Calculated properties

crystal  symmetry  theory  result
SrPbTi$_{2}$O$_{6}$  I$\bar{4}$2m  MACE-MPA-0 (machine-learned potential)  conventional cell volume (20 atoms) 248.3 Å³
LiC$_{2}$HO$_{2}$  P$\bar{1}$  r²SCAN  conventional cell volume (Z = 2) 116.8 Å³
Co$_{2}$P  Fm$\bar{3}$m  PBE  conventional cell volume 137.0 Å³; number of formula units Z 4; volume per atom 11.42 Å³
ZrNiP  P$\bar{6}$m2  r2SCAN+rVV10  unit cell volume 43.86 Å³; number of formula units Z 1
MgNiTe  F$\bar{4}$3m  r²SCAN  volume of the unit cell 222.2 Å³; number of atoms in the cell 12
KNa3Ta4Si8O28  P1  r²SCAN  conventional cell volume (44 atoms) 634.9 Å³
ordered Cs$_{0.25}$Rb$_{0.5}$K$_{0.25}$Cl  I4/mmm  r2SCAN+rVV10  volume of the unit cell (16 atoms) 481.1 Å³; volume per atom 30.07 Å³
MgHgZn$_{2}$SeS$_{3}$  Cm  SevenNet-l3i5 (machine-learned potential)  unit-cell volume 374.8 Å³; number of formula units Z 2
K$_{2}$LaReN$_{4}$  I$\bar{4}$  r²SCAN  volume of the unit cell 322.3 Å³; number of atoms in the cell 16
KGdCuO3  C2/m  r²SCAN  volume of the unit cell 344.9 Å³; number of formula units Z 4
wolframite-type NiWO$_{4}$  -  PBE0  cell volume V 128.2 Å³; number of atoms in the cell 12
RuAs$_{4}$  C2/m  r2SCAN+rVV10  volume of the unit cell (Z = 2) 193.5 Å³